| Crystal | Symmetry | Theory | Unit cell volume [Å³] | Number of formula units Z |
|---|---|---|---|---|
| AlIn3As4 | P1, no. 1 | r²SCAN | 215.7 | 1 |